HSE predicts that a Mg-on-Sb substitution in triclinic Sb<sub>2</sub>S<sub>6</sub>O<sub>21</sub> (P-1) (2i position, fractional coordinates 0.24, 0.08, 0.74) (remark: further charges may be stable) has a transition level above valence band (0/-1) of 0.83 eV and a transition level below conduction band (0/-1) of 5.15 eV.